At the Boltzmann equation in r2SCAN level, InYBa₂Se₅ (Cmc2₁) shows a proportion of κ_L due to wave-like phonon tunnelling at room temperature (Boltzmann equation, r2SCAN) of 8.91 %, a κ_L,max/κ_L,min (r2SCAN, 300 K) of 3.09, a smallest principal value of the lattice thermal conductivity tensor at room temperature calculated with the r²SCAN functional of 0.84 W/(m·K), a mean phonon Γ/ω (r2SCAN, 300 K) of 1.6 % and a r2SCAN BTE lattice thermal conductivity at room temperature, averaged over x, y and z of 1.52 W/(m·K).
At the r2SCAN+rVV10 level, LaCaTeSe (R3m) shows an imaginary part of the interband dielectric function at 0.5 eV of 7.5, an imaginary part of the interband dielectric function at 0.75 eV of 5.5, an imaginary part of the interband dielectric function at 1 eV of 5.0, an imaginary part of the interband dielectric function at 1.25 eV of 2.0, an imaginary part of the interband dielectric function at 1.5 eV of 1.4 and an imaginary part of the interband dielectric function at 2 eV of 1.7.
According to GGA-PBEsol, Li2Pd2H3 (P4/mmm) has a crystal density of 6.31 g/cm^3, an energy above the convex hull of competing phases of 29 meV/atom and a DOS at the Fermi level of 0.15 per eV per atom.
According to GGA-PBEsol, In₂BaO₄ (P2₁/c) has a formation enthalpy of -2.0 eV per atom.
At the r²SCAN level, ordered Hf₀.₅Zr₀.₅Ni₂Ga (P6̄m2) shows a Zr quadrupolar coupling constant C_Q (absolute value) of 23.6 MHz, a highest Zr NQR frequency of 7.08 MHz, a gallium electric field gradient (V_zz) of 11.1 ×10²¹ V/m², a gallium electric field gradient (EFG) asymmetry parameter of 0.00, a Ga quadrupolar coupling constant C_Q (absolute value) of 45.8 MHz and a highest Ga NQR frequency of 22.9 MHz.
According to r²SCAN, ordered HgS₀.₂Se₀.₂Te₀.₆ (R3m) ([0001] axis strained uniaxially by -2%) has a mean atomic volume of 32 A^3/atom.
According to PET-OMat-S (machine-learned potential), CuScS₂ (R3̄m) has a minimum optical phonon frequency ω_min at the Γ point (imaginary modes negative) of 97.70 cm⁻¹.
At the HSE06 with spin–orbit coupling level, SrGe3S4 (Pm) shows an intrinsic Seebeck coefficient at 600 K with DOS scattering of -890 μV/K and an intrinsic Seebeck coefficient at 900 K with DOS scattering of -614 μV/K.
At the GGA-PBEsol level, Os₂O₅ (C2/m) shows a minimum optical phonon frequency ω_min at the Γ point (imaginary modes negative) of 134.8 cm⁻¹.
According to HSE06 with spin–orbit coupling, holes in NaCdSb (Pnma) has a thermoelectric power at 900 K and a carrier density of 1e+18 cm⁻³ of -142 μV/K, a thermoelectric power at 900 K and a carrier density of 1e+19 cm⁻³ of 245 μV/K, a thermoelectric power at 900 K and a carrier density of 1e+20 cm⁻³ of 204 μV/K and a thermoelectric power at 900 K and a carrier density of 1e+21 cm⁻³ of 69 μV/K.
According to SevenNet-l3i5 (machine-learned potential), LaSCl (Pnma) has a formation enthalpy of -2.3 eV per atom.
According to r²SCAN, Tl₁₀ZnK₈ (P4/nnc) has an energy above the convex hull of 0.0 meV/atom, an E_coh per atom of 1.73 eV per atom, a crystal density of 5.45 g/cm^3 and a formation enthalpy with spin-orbit coupling of -0.228 eV per atom.
According to r²SCAN, In₂Ca₅ (R3̄m) has a number of electrons in occupied 5s states per In atom of 1.6, a centroid of the occupied In 5s PDOS (E_F = 0) of -5.03 eV, a number of electrons in occupied 5p states per In atom of 4.1 and a centroid of the occupied In 5p PDOS (E_F = 0) of -0.87 eV.
At the r²SCAN level, Ni₁₂CaB₆ (R3̄m) shows a bulk modulus B of 195 GPa.
At the r2SCAN with HSE06 band edges level, Mg vacancy in MgSeO4 (Cmcm) (in equilibrium with the phases into which the crystal would decompose) shows a charge-state -1 formation energy (E_F at the VB maximum) of 5.13 eV and a charge-state -2 formation energy (E_F at the VB maximum) of 7.63 eV.
According to r2SCAN+rVV10 and r2SCAN, ScBiS₃ (P2₁/m) has an electron Fröhlich parameter α_e of 1.63, a conduction-band polaron binding energy of 54 meV, an electron polaron effective mass of 1.0 mₑ, a dimensionless Fröhlich hole–phonon coupling constant of 1.44, a polaron binding energy for holes of 48 meV and a hole-polaron mass m_pol of 0.80 mₑ.
At the mBEEF level, Ga₃Ir₄FeLa₂ (P4̄m2) (remark: not the ground state) shows a mean density of states in a window of roughly ±0.2 eV centred on E_F of 0.640 states/eV per atom, a spin polarization ratio near the Fermi energy of -33.79 % and a largest local spin magnetic moment μ_spin of 3.063 μB.
At the r²SCAN level, TbPtGe (Pnma) shows a bulk modulus B of 132 GPa.
According to r²SCAN, IrNbTi₂ (Ama2) has a shortest Ti–Nb bond length of 2.51 Å, a shortest Ti–Ti bond length of 2.55 Å and a shortest Nb–Ir bond length of 2.79 Å.
At the HSE06 level, Zn₃SnSe₃Te (P3m1) shows an electron effective mass of 0.81 mₑ.
At the r²SCAN level, CrCo2Rh (I-4m2) shows a free-carrier plasma energy without interband screening of 5.00 eV, a lowest of the three principal unscreened plasma energies of 4.61 eV, a lowest plasmon excitation energy of 10.78 eV, a −Re(ε)/Im(ε) at a wavelength of 633 nm of 0.02, a solar absorptance at zero transmittance of 34 % and a visible transmittance T_vis at a film thickness of 10 nm of 12 %.
At the r2SCAN, from the Fermi surface level, CaAgSn (P-6m2) shows a ⟨ω_p⟩ of 3.02 eV.
According to HSE06, Ga₂HgSiAs₄ (I4̄2m) has a calculated E_g (direct) of 1.00 eV and a calculated E_g (with SOC) of 0.90 eV.
According to r²SCAN, Sn₄Se₅ (I4/m) ([100]–[001] shear strain: +4.5%) has a mean density of states in a window of roughly ±0.2 eV centred on E_F of 0.460 states/eV per atom, a strain energy of 2.222 meV/atom and a shear stress of 0.581 GPa.
At the r2SCAN with HSE06's shift level, a-ZnO–SnO₂–Ga₂O₃ (66.3 mol% ZnO, 30.1 mol% SnO₂, 3.6 mol% Ga₂O₃) (remark: a learned potential made the glass) shows a n at 633 nm of 2.066.
At the r2SCAN with spin–orbit coupling level, Y4C7 (P21/c) (remark: The undoped crystal's own electrons and holes change the coefficient by 10 μV/K or more up to 10¹⁹ per cm³ at 900 K, and the second set's often at heavier doping and lower temperature too. Those values hang on the gap, and on giving electrons and holes the same relaxation time. r2SCAN usually makes a gap too narrow. HSE06 gives these bands a gap of 1.19 eV) shows a σ/τ (undoped, best-conducting axis, 600 K) of 0.0026 ×10¹⁸ per Ω m s, a σ/τ (undoped, best-conducting axis, 900 K) of 0.079 ×10¹⁸ per Ω m s, an undoped electrical conductivity over relaxation time along the second principal axis at 600 K of 0.0020 ×10¹⁸ per Ω m s, an undoped electrical conductivity over relaxation time along the second principal axis at 900 K of 0.050 ×10¹⁸ per Ω m s, an undoped electrical conductivity over relaxation time along the third principal axis at 600 K of 0.0016 ×10¹⁸ per Ω m s and an undoped electrical conductivity over relaxation time along the third principal axis at 900 K of 0.044 ×10¹⁸ per Ω m s.
According to r²SCAN, Mn₃N₄ (Pnma) has a mean atomic volume of 10 A^3/atom.
At the r2SCAN+rVV10 level, tetragonal TiAlN₂ (001) [rock salt (100)] grown on rhombohedral B₆As (101̄1) shows a smallest cross-interface atomic separation of 2.15 Å and an interfacial dipole shift of -2.67 eV.
At the r2SCAN+rVV10 level, 1T-HfS₂ shows a number of electrons in occupied 5d states per Hf atom of 2.6, a number of electrons in occupied 3p states per S atom of 4.6 and a sulfur 3p band centre (filled states only, valence band top at zero) of -2.51 eV.
According to r2SCAN+D3(BJ)-ATM, InCuSr₂O₃S (P4/nmm) (ε_biax = +1.6% in the (001) plane, all other strains zero) has a strain energy of 6.279 meV/atom and a mean in-plane stress (negative in compression) of 3.763 GPa.
At the r2SCAN+rVV10 level, P4/mmm Ba2Nb5O9(001) on R-3m TlBiS2(10-14) shows a smallest cross-interface atomic separation of 2.60 Å.
At the HSE06 with spin–orbit coupling level, holes in Li2PdF6 (P42/mnm) (remark: The holes are so heavy that they may hop rather than move in bands, which the calculation assumes) shows a thermoelectric power at room temperature and a carrier density of 1e+18 cm⁻³ of 779 μV/K, a thermoelectric power at room temperature and a carrier density of 1e+19 cm⁻³ of 580 μV/K, a thermoelectric power at room temperature and a carrier density of 1e+20 cm⁻³ of 382 μV/K and a thermoelectric power at room temperature and a carrier density of 1e+21 cm⁻³ of 186 μV/K.